Simulation summary

At the HSE06 + SOC level, the Zn0.4375Mg0.5625S0.25Se0.75/Ge heterojunction on Ge(110) shows a valence-band offset (Zn0.4375Mg0.5625S0.25Se0.75 minus Ge) of -2.136 eV, a calculated band gap of Zn0.4375Mg0.5625S0.25Se0.75 of 3.077 eV and a calculated band gap of Ge of 0.716 eV.
According to HSE06 + SOC, the CdxMg1−xS (x = 0.0625)/Al0.1875Ga0.8125P0.5Sb0.5 heterojunction on Ge(110) has a valence-band offset (Cd0.0625Mg0.9375S minus Al0.1875Ga0.8125P0.5Sb0.5) of -2.937 eV, a calculated band gap of Cd0.0625Mg0.9375S of 4.264 eV and a calculated band gap of Al0.1875Ga0.8125P0.5Sb0.5 of 1.050 eV.
At the a dielectric-dependent hybrid + SOC level, the β-(AlxGa1−x)2O3 (x = 0.625)/β-(AlxGa1−x)2O3 (x = 0.25) heterojunction on β-Ga2O3(010) (remark: this method failed a lab check: barrier for holes) shows a valence-band offset (β-Al1.25Ga0.75O3 minus β-Al0.5Ga1.5O3) of -0.132 eV.
At the a dielectric-dependent hybrid + SOC level, the BaTiO3/NaTaO3 heterojunction on BaTiO3(001) shows a valence-band offset (BaTiO3 minus NaTaO3) of 0.388 eV, a calculated band gap of BaTiO3 of 3.187 eV and a calculated band gap of NaTaO3 of 4.054 eV.
At the a dielectric-dependent hybrid + SOC level, the CaxPb1−xHfO3 (x = 0.5)/SrxPb1−xHfO3 (x = 0.5) heterojunction on Sr0.5Pb0.5HfO3(001) shows a valence-band offset (Ca0.5Pb0.5HfO3 minus Sr0.5Pb0.5HfO3) of 0.162 eV, a calculated band gap of Ca0.5Pb0.5HfO3 of 4.42 eV and a calculated band gap of Sr0.5Pb0.5HfO3 of 4.27 eV.
At the HSE06 + SOC level, the Ge/In0.1875Ga0.8125As0.6875Sb0.3125 heterojunction on GaAs0.8125Sb0.1875(110) shows a valence-band offset (Ge minus In0.1875Ga0.8125As0.6875Sb0.3125) of 0.187 eV, a calculated band gap of Ge of 0.429 eV and a calculated band gap of In0.1875Ga0.8125As0.6875Sb0.3125 of 0.734 eV.
At the HSE06 + SOC level, Zn0.9375Cd0.0625S0.375Se0.625/Ge0.96875Sn0.03125 on Ge(110) shows a valence-band offset (Zn0.9375Cd0.0625S0.375Se0.625 minus Ge0.96875Sn0.03125) of -1.746 eV, a calculated band gap of Zn0.9375Cd0.0625S0.375Se0.625 of 2.372 eV and a calculated band gap of Ge0.96875Sn0.03125 of 0.579 eV.
According to a dielectric-dependent hybrid + SOC, β-Ga2O3/β-AlIn0.5Ga0.5O3 on β-In0.25Ga1.75O3(001) (remark: this method failed a lab check: barrier for holes) has a valence-band offset (β-Ga2O3 minus β-AlIn0.5Ga0.5O3) of 0.0679 eV.